When P63/mmc Cr2AlC(10-10) on I41/amd ScPO4(100) is calculated with r²SCAN+rVV10 with HSE06 band edges (remark: this method failed a lab check: a barrier's change between two metals on one substrate), the Ec − EF at the interface is 1.84 eV and the EF − Ev at the interface is 4.87 eV. We ran r²SCAN with hybrid band edges on amorphous Ta0.8La0.2O2.3 on GaN (remark: a learned potential made the glass; this method failed a lab check: barrier for electrons) and found that its conduction-band edge of the insulator above that of the semiconductor is 1.546 eV. We ran r²SCAN+rVV10 with HSE06 band edges on a zirconium(101̄1)/potassium azide (001) stack (remark: this method failed a lab check: a barrier's change between two metals on one substrate) and found that its Ec − EF at the interface is 2.29 eV and its EF − Ev at the interface is 3.23 eV. We ran r²SCAN+rVV10 with HSE06 band edges on a PtIn₂(110)/Cu₂SiS₃(010) stack, coincidence cell 2 (remark: this method failed a lab check: a barrier's change between two metals on one substrate) and found that its Ec − EF at the interface is 1.44 eV and its EF − Ev at the interface is 1.07 eV. We ran r²SCAN+rVV10 with HSE06 band edges on a nickel germanide (001)/tungsten diselenide (0001) stack (remark: this method failed a lab check: a barrier's change between two metals on one substrate) and found that its Ec − EF at the interface is 0.57 eV and its EF − Ev at the interface is 0.85 eV. When a rhodium(100)/KLaO₂(101̄4) stack is calculated with r²SCAN+rVV10 with HSE06 band edges (remark: this method failed a lab check: a barrier's change between two metals on one substrate), the Ec − EF at the interface is 2.44 eV and the EF − Ev at the interface is 2.69 eV. When Fm-3m Au(100) on I-4 BAsO4(100) is calculated with r²SCAN+rVV10 with HSE06 band edges (remark: this method failed a lab check: a barrier's change between two metals on one substrate), the Ec − EF at the interface is 0.474 eV and the EF − Ev at the interface is 6.27 eV. We ran r²SCAN with HSE06 band edges on the nickel antimonide/4H-SiC(0001̄) metal-semiconductor junction (remark: this method failed its lab check) and found that its Ec − EF at the interface is 1.68 eV and its EF − Ev at the interface is 1.45 eV.